Calculated properties

- Pb3(BO3)2 (C2/m, #12): r2SCAN+rVV10 volume of the conventional unit cell 325.4 Å³, number of atoms in the cell 22, volume per atom 14.79 Å³
- KPuCO5 (P63/mmc): DFT (r2SCAN) volume of the conventional unit cell (16 atoms) 223.2 Å³
- Zr16N17 (R-3m, #166): DFT (r2SCAN) volume of the conventional unit cell (hexagonal axes) 1235 Å³, number of atoms in the cell 99
- RuCoCuAl (P4mm, #99): DFT (r2SCAN) volume of the conventional unit cell (4 atoms) 49.07 Å³
- Sc3Pd2Zn3Ga (P-6): hybrid DFT (HSE06) volume of the conventional unit cell (Z = 1) 157.1 Å³, volume per atom 17.46 Å³
- LuSi2TaO8 (I-4, #82): DFT (r2SCAN) volume of the conventional unit cell 234.1 Å³, number of atoms in the cell 24
- SnOS (Pm, #6): r2SCAN+rVV10 volume of the conventional unit cell (Z = 4) 215.2 Å³
- TaIrCuAl (F-43m, #216): DFT (r2SCAN) volume of the conventional unit cell (16 atoms) 233.4 Å³
- Mg2SnO4 (C2/m, #12): hybrid DFT (HSE06) volume of the conventional unit cell (Z = 2) 163.4 Å³
- Ba2TiO4 (I4/mmm, #139): r2SCAN+rVV10 volume of the conventional unit cell 211.7 Å³, number of atoms in the cell 14
- ScAsS (P3m1, #156): DFT (r2SCAN) volume of the conventional unit cell (Z = 5) 317.9 Å³
- Mo2Sn2PtS10 (P-3m1, #164): rVV10 volume of the conventional unit cell 310.2 Å³, number of formula units Z 1
- pyrite-type CdSe2 (Pa-3): PET-OMat-S (machine-learned potential) volume of the conventional unit cell 309.5 Å³, number of formula units Z 4
- Y2Pt2Ni (Immm, #71): DFT (r2SCAN) volume of the conventional unit cell (10 atoms) 197.4 Å³
- Sr2CaS3 (P-3m1, #164): OFR2 volume of the conventional unit cell 151.7 Å³, number of formula units Z 1
- Y3Al3Ti2O12 (Ia-3d, #230): DFT (r2SCAN) volume of the conventional unit cell (160 atoms) 1838 Å³
- Rb2SnH6 (P-3m1, #164): MACE-MPA-0 (machine-learned potential) volume of the conventional unit cell 147.6 Å³, number of formula units Z 1
- tysonite-type BiF3: DFT-PBEsol volume of the conventional unit cell (Z = 6) 306.4 Å³, volume per atom 12.77 Å³
- Sc2Br3 (C2/m, #12): r2SCAN+rVV10 volume of the conventional unit cell 556.2 Å³, number of formula units Z 4
- PaAl3 (P63/mmc): DFT (r2SCAN) volume of the conventional unit cell (Z = 2) 155.4 Å³, volume per atom 19.42 Å³
- RhBi (Cmcm, #63): DFT-PBEsol volume of the conventional unit cell 157.1 Å³, number of formula units Z 4, volume per atom 19.64 Å³
- RbSrBiO3 (P-3, #147): DFT (r2SCAN) volume of the conventional unit cell 248.8 Å³, number of formula units Z 2
- Zr2CoAs (P21/m, #11): DFT (r2SCAN) volume of the conventional unit cell (8 atoms) 140.6 Å³
- inverse perovskite Sr3NSb: DFT (LDA) volume of the conventional unit cell 130.4 Å³, number of formula units Z 1